Simulation summary

## rhombohedral Cu3Rh8 (R-3m)
r²SCAN results
volume: 13.2 Å^3/atom